DFT results

According to r2SCAN+U, Li₇Mn₂O₂F₇ in I4/mmm, tetragonal has a conventional cell volume of 325.1 Å³ and a number of atoms in the cell of 36. At the DFT-LDA level, Hf3TaN in Pm-3m shows a conventional cell volume of 82.58 Å³, a number of atoms in the cell of 5 and a volume per atom of 16.52 Å³. At the r2SCAN+rVV10 level, Cr₂Te₂Se in P6₃/mmc, hexagonal shows a conventional cell volume (10 atoms) of 236.7 Å³. According to BEEF-vdW, Hf3Ti3Mo2Ga4 in C2/m has a conventional cell volume of 413.5 Å³, a number of formula units Z of 2 and a volume per atom of 17.23 Å³. At the r²SCAN level, SrGa₂B₂O₇ in Cmcm, orthorhombic shows a conventional cell volume of 559.2 Å³ and a number of formula units Z of 4. According to MACE-MPA-0 (machine-learned potential), InGa6N4As3 in R3m has a conventional cell volume (hexagonal axes) of 716.6 Å³, a number of atoms in the cell of 42 and a volume per atom of 17.06 Å³. At the PET-OMat-S (machine-learned potential) level, BaSrRh₂O₆ in P3m1, trigonal shows a conventional cell volume (10 atoms) of 146.2 Å³. According to DFT-LDA, 2H-SiGe has a conventional cell volume of 82.28 Å³, a number of formula units Z of 2 and a volume per atom of 20.57 Å³. At the r2SCAN+rVV10 level, K2PdBr5 in P4/mmm shows a conventional cell volume (8 atoms) of 261.8 Å³ and a volume per atom of 32.72 Å³. At the r²SCAN level, PdAu₄Sn in C2/m, monoclinic shows a conventional cell volume (12 atoms) of 214.1 Å³ and a volume per atom of 17.84 Å³. At the MACE-MPA-0 (machine-learned potential) level, SnHg4Se4Te in I-4m2 shows a conventional cell volume (20 atoms) of 678.7 Å³. At the r2SCAN+D3(BJ) level, Bi₄Se₇S in Cm, monoclinic shows a conventional cell volume of 657.9 Å³ and a number of formula units Z of 2. At the r²SCAN level, PdPt₄Ag₃ in Amm2, orthorhombic shows a conventional cell volume (16 atoms) of 253.3 Å³. At the r²SCAN level, TaNb₂Cr₃N₆ in P31m, trigonal shows a conventional cell volume of 143.3 Å³, a number of atoms in the cell of 12 and a volume per atom of 11.94 Å³. At the r²SCAN level, VNi₂Al in Fm3̄m, cubic shows a conventional cell volume (Z = 4) of 189.9 Å³ and a volume per atom of 11.87 Å³. According to OFR2, Ca2Ag8BiSb in P-4m2 has a conventional cell volume (12 atoms) of 247.3 Å³. At the r²SCAN level, Rh2CoAl4 in R-3m shows a conventional cell volume (hexagonal axes) of 295.8 Å³ and a number of atoms in the cell of 21. According to GGA-PBEsol, BaNiO3 in P63mc has a conventional cell volume of 129.4 Å³ and a number of formula units Z of 2. According to r2SCAN+U, MoO₃ in I4̄3m, cubic has a conventional cell volume (32 atoms) of 451.8 Å³. At the DFT-LDA level, VMnCoPd in Pmmm, orthorhombic (remark: doubtful) shows a conventional cell volume of 46.42 Å³ and a number of atoms in the cell of 4. At the DFT-LDA level, AuIn₂ in Fm3̄m, cubic shows a conventional cell volume (Z = 4) of 269.7 Å³ and a volume per atom of 22.47 Å³. According to r²SCAN, Pt2Mo-type VNi₂ has a conventional cell volume of 66.54 Å³, a number of formula units Z of 2 and a volume per atom of 11.09 Å³. According to SevenNet-l3i5 (machine-learned potential), BaSnHf2O6 in P4/mmm has a conventional cell volume of 145.3 Å³, a number of atoms in the cell of 10 and a volume per atom of 14.53 Å³. According to GGA-PBE, Al3BP4 in P-43m has a conventional cell volume of 146.8 Å³, a number of atoms in the cell of 8 and a volume per atom of 18.35 Å³.